## CuAl4 (space group R-3m, rhombohedral)
r²SCAN results
unit-cell volume (hexagonal axes): 224.0 Å³
number of formula units Z: 3

## Nd2NiO4 (space group Fmmm, orthorhombic)
GGA-PBEsol results
unit-cell volume (28 atoms): 342.3 Å³

## Mg2ZnO3 (space group P-3m1, trigonal)
PET-OMAD-S+D3(BJ) (machine-learned potential) results
unit-cell volume: 55.60 Å³
number of formula units Z: 1

## InGa2Sb3 (space group C222, orthorhombic)
GGA-PBEsol results
unit-cell volume (Z = 4): 732.0 Å³
volume per atom: 30.50 Å³

## Ba2Zn4AlGaSn2 (space group Amm2)
HSE results
unit-cell volume: 485.8 Å³
number of atoms in the cell: 20

## SrAgAs (space group P6_3/mmc, hexagonal)
r²SCAN results
unit-cell volume: 149.2 Å³
number of atoms in the cell: 6

## LiLuF4 (space group I4_1/a, tetragonal)
optB88-vdW results
unit-cell volume (24 atoms): 280.1 Å³
volume per atom: 11.67 Å³

## Ru3Pt (space group Imm2, orthorhombic)
HSE03 results
unit-cell volume: 109.5 Å³
number of atoms in the cell: 8